Calculated properties

According to optPBE-vdW, CuAu-I GaAlAs$_{2}$ ((100) plane strained biaxially by -1.5%) has an energy relative to the unstrained cell of 4.804 meV/atom and a mean in-plane stress, positive in tension of -2.126 GPa.
At the r2SCAN level, NbNi$_{2}$Al$_{8}$ (Immm, no. 71) ((100) plane strained biaxially by +3%) shows an energy relative to the unstrained cell of 15.76 meV/atom and a mean in-plane stress, positive in tension of 5.457 GPa.
According to MEAM (force field), Fe$_{5}$Al$_{3}$ (Cmmm, no. 65) ([001] axis strained uniaxially by -1.5%) has an energy relative to the unstrained cell of 1.500 meV/atom and a uniaxial stress, positive in tension of -2.580 GPa.
At the HSE06 level, SrPdAuSi2 (I-4m2) (+1.2% uniaxial strain along [110]) (remark: doubtful: the k-mesh, or the interpolation on it, may be too coarse) shows an energy relative to the unstrained cell of 0.830 meV/atom and a uniaxial stress, positive in tension of 1.185 GPa.
At the rigid-ion Morse (force field) level, Mg$_{6}$TiO$_{8}$ (Fm$\bar{3}$m, no. 225) ([001] axis strained uniaxially by -1%) shows an energy relative to the unstrained cell of 0.575 meV/atom and a uniaxial stress, positive in tension of -1.804 GPa.
At the PET-MAD-S 1.6 (machine-learned potential) level, alpha-titanium (P6$_{3}$/mmc, no. 194) ((10$\bar{1}$0) plane strained biaxially by -2.4%) shows an energy relative to the unstrained cell of 5.912 meV/atom and a mean in-plane stress, positive in tension of -2.145 GPa.
According to r2SCAN, B$_{2}$NAs (P$\bar{4}$m2, no. 115) ([001] axis strained uniaxially by -0.8%) has an energy relative to the unstrained cell of 0.845 meV/atom and a uniaxial stress, positive in tension of -3.349 GPa.
According to r2SCAN+rVV10, β-lead monoxide (Pbcm, no. 57) ((100) plane strained biaxially by +3.6%) (remark: doubtful: two programs disagree under rev-vdW-DF2) has an energy relative to the unstrained cell of 13.63 meV/atom.
At the SevenNet-0 (machine-learned potential) level, YRuPO (P4/nmm, no. 129) ((001) plane strained biaxially by -1%) shows an energy relative to the unstrained cell of 3.020 meV/atom and a mean in-plane stress, positive in tension of -3.088 GPa.
According to PET-MAD-S 1.6 (machine-learned potential), Hf4ScGaN2 (P-6m2) (+1% uniaxial strain along [1-100]) has an energy relative to the unstrained cell of 1.200 meV/atom and a uniaxial stress, positive in tension of 2.341 GPa.
According to PET-MAD-S 1.6 (machine-learned potential), MgRuIn (Amm2) (-3.6% biaxial strain in the (001) plane) has an energy relative to the unstrained cell of 32.64 meV/atom and a mean in-plane stress, positive in tension of -8.997 GPa.
At the HSE06 level, Hf2TiN2 (R-3m) (+2.25% shear strain between [0001] and [1-100]) shows an energy relative to the unstrained cell of 2.846 meV/atom and a shear stress of 3.079 GPa.
At the PET-MAD-S 1.6 (machine-learned potential) level, MgCd$_{3}$SeTe$_{3}$ (P3m1, no. 156) ([11$\bar{2}$0] axis strained uniaxially by +0.75%) shows an energy relative to the unstrained cell of 0.175 meV/atom and a uniaxial stress, positive in tension of 0.239 GPa.
At the PBEsol+D3 level, delafossite copper(I) gallium oxide (R$\bar{3}$m, no. 166) ([1$\bar{1}$00]–[0001] shear strain: +3.38%) shows an energy relative to the unstrained cell of 0.865 meV/atom and a shear stress of 0.705 GPa.
According to PET-OMat-S (machine-learned potential), Sc3AlN4 (Pm-3m) (+4.5% biaxial strain in the (001) plane) has an energy relative to the unstrained cell of 49.20 meV/atom and a mean in-plane stress, positive in tension of 14.48 GPa.
At the PBEsol level, ZnHgSSe (P3m1) (-1.5% biaxial strain in the (10-10) plane) shows an energy relative to the unstrained cell of 3.547 meV/atom and a mean in-plane stress, positive in tension of -1.435 GPa.